1. CoAl6Si2 [No. 189]: r²SCAN modulus of elasticity in shear 69 GPa, modulus of elasticity 169 GPa
2. Fe6AlGe [No. 123]: r²SCAN modulus of elasticity in shear 66.8 GPa, modulus of elasticity 176 GPa, Poisson ratio (ν) 0.32, calculated density 7.44 g/cm^3, bulk modulus −V(∂P/∂V) 163 GPa, A^U 3.1
3. Ta2Co3Au2 [No. 166]: r²SCAN modulus of elasticity in shear 64.9 GPa, modulus of elasticity 173 GPa, Poisson ratio (ν) 0.33, calculated density 14.7 g/cm^3, bulk modulus −V(∂P/∂V) 174 GPa, A^U 0.28
4. Ac3P2S [No. 71]: GGA-PBEsol modulus of elasticity in shear 42 GPa, modulus of elasticity 107 GPa